Compound, Symmetry, System, Functional, Remark, Result
monoclinic Na2Ge3P3, "C2/m, #12", "germanium vacancy defect (Vac_{Ge}), 4i site at (0.33, 0, 0.24)", r²SCAN with HSE06 band edges, further charges may be stable, charge-state transition level (+1/0) referenced to the VBM 0.06 eV; charge-state transition level (+1/0) under the CBM 1.67 eV; charge-state transition level (0/-2) referenced to the VBM 1.72 eV; charge-state transition level (0/-2) under the CBM 0.01 eV
orthorhombic La2InBi, "Cmcm, #63", -, r²SCAN+rVV10, -, N(E_F) 0.42 per eV per atom